First-principles data

[r2SCAN meta-GGA] tetragonal Zr4ReZn3 in P4/mmm: states at the Fermi level per eV per atom of its element (Zr 4d) = 0.54, states at the Fermi level per eV per atom of its element (Re 5d) = 0.24, states at the Fermi level per eV per atom of its element (Zn 3d) = 0.009
[r²SCAN+rVV10] monoclinic K2PmPuTe4 in P2/m: net moment without 4f moments = 0.00 μB per formula unit
[DD-RSH-CAM] zircon-type hafnium silicate, Si-site Zr (ZrSi): emission width at 300 K (hole capture at charge -1) = 0.74 eV
[r2SCAN meta-GGA] orthorhombic Zr2V3Ge4 in Pnma: mean Bader basin volume (Zr) = 14.5 Å³, mean Bader basin volume (V) = 11.4 Å³, mean Bader basin volume (Ge) = 20.0 Å³